Simulation summary

Q: What does r2SCAN with HSE06 band edges give for Hf5Ge3 on Si(110)?
A: The barrier height Φ_Bn is 0.65 eV and the barrier height Φ_Bp is 0.47 eV.

Task: estimate the r²SCAN result for Cu3SrBaO5 (Amm2, orthorhombic) (-3% biaxial strain in the (001) plane) (remark: doubtful: two programs disagree under PBEsol).
Answer: longest O–neighbour distance in the first coordination sphere 2.648 Å